Simulation summary

We ran PBEsol+DMFT on anti-rutile Ti2N (biaxially strained by -2.4% in the (100) plane) and found that its Sommerfeld coefficient γ is 4.260 mJ/(mol K²).
We ran PBEsol+DMFT on TiIrCoAl [F-43m] and found that its Sommerfeld coefficient γ is 21.696 mJ/(mol K²).